crystal; symmetry; method; real part of the dielectric constant at a wavelength of 633 nm; imaginary part of the relative permittivity at 633 nm
La8Zn2Ga; C2/m; r2SCAN; -11; 25